{"compound": "B5As2P3", "space_group": "R3m, no. 160", "method": "GFN1-xTB (tight binding)", "K0 [GPa]": 161}
{"compound": "Y2PtGe", "space_group": "P21/m", "method": "r²SCAN", "K0 [GPa]": 96}
{"compound": "C16H16CuN2O5", "space_group": "P-1, no. 2", "method": "r2SCAN+rVV10", "K0 [GPa]": 15}
{"compound": "Ce4TeSe3Cl4", "space_group": "I4mm, no. 107", "method": "SevenNet-l3i5 (machine-learned potential)", "K0 [GPa]": 54}
{"compound": "TaRhTe4", "space_group": "Pmn21", "method": "r2SCAN+rVV10", "K0 [GPa]": 38}
{"compound": "V4Mo3Co", "space_group": "P4/mmm, no. 123", "method": "PET-OMat-S (machine-learned potential)", "K0 [GPa]": 209}
{"compound": "YMn2AlO2(BO3)2", "space_group": "Pc, no. 7", "method": "r2SCAN+U", "K0 [GPa]": 140}
{"compound": "CdSc2S4", "space_group": "Imma, no. 74", "method": "r²SCAN", "K0 [GPa]": 68}